Computed values

DFT-r2SCAN run on tetragonal As2 Ca1 Ni2 (space group I4/mmm), As 3d core electrons, reference: arsenic, in space group 166 finished: binding energy from the Fermi level = 40.94 eV, binding energy shift = -0.76 eV, initial state part of the shift = -0.58 eV, screening part of the shift = -0.18 eV
DFT-HSE06 run on WC-type NbN, N 1s core electrons (remark: The crystal has few states at the Fermi level, so the lifted electron may raise that level in the supercell, and the energy with it. In r2SCAN such crystals' lines lay up to 0.8 eV above those with the electron taken out) finished: binding energy from the Fermi level = 397.09 eV
DFT-HSE06 run on CsCl-type RhIn (space group Pm-3m), Rh 3d5/2 core level finished: binding energy from the Fermi level = 304.87 eV
DFT-r2SCAN run on tetragonal Pd1 Pt1 Si2 Sr1 (space group I4̄m2), Pt 4f core electrons, reference: platinum, in space group 225 finished: binding energy from the Fermi level = 72.07 eV, binding energy shift = 1.00 eV, initial state part of the shift = 0.45 eV, screening part of the shift = 0.55 eV
DFT-r2SCAN run on cubic Co2 Fe1 Si1 (space group Fm3̄m), Fe 2p core electrons, reference: LaFePO, in space group 129 finished: binding energy from the Fermi level = 707.87 eV, binding energy shift = 1.07 eV, initial state part of the shift = 1.39 eV, screening part of the shift = -0.32 eV
DFT-r2SCAN run on tetragonal Ba1 Ni2 P2 (space group I4/mmm), Ni 2p core electrons, reference: NiAl, in space group 221 finished: binding energy from the Fermi level = 852.84 eV, binding energy shift = 0.04 eV, initial state part of the shift = 0.26 eV, screening part of the shift = -0.22 eV
DFT-r2SCAN run on tetragonal Ru₂Sn₃, Ru 3d core electrons, reference: ruthenium, in space group 194 finished: binding energy from the Fermi level = 279.46 eV, binding energy shift = -0.54 eV, initial state part of the shift = -0.77 eV, screening part of the shift = 0.24 eV